Within HSE06 with r2SCAN's spin-orbit shift, monolayer WTe2 stacked on monolayer ZrS2 (remark: unreliable, as it has next to no gap) is found to have a calculated lower sheet's gap of 1.98 eV and a calculated upper sheet's gap of 1.14 eV.

the Ca5P3O12F(0001)/SiC2N4(111) interface was studied in r2SCAN+rVV10, where its work of separation equals 0.867 J/m², its shortest distance across equals 1.64 Å and its interface dipole equals -0.835 eV.

monoclinic BaVAs2O8 (space group P21/c) (calculated at 600 K) was studied in r2SCAN+U, where its lattice thermal conductivity within one 100 nm grain (a) equals 0.84 W/(m K), its lattice thermal conductivity within one 100 nm grain (b) equals 0.90 W/(m K) and its lattice thermal conductivity within one 100 nm grain (c) equals 0.92 W/(m K).

Mg3ZnS4 (space group P-43m) was studied in r2SCAN, where its density equals 2.53 g/cm³, its energy above competing phases equals 35 meV/atom and its cohesive energy equals 3.77 eV/atom.